DFT results

Ga27GeAs26 (No. 216) by r²SCAN → magnetic moment 0.00 μB/formula unit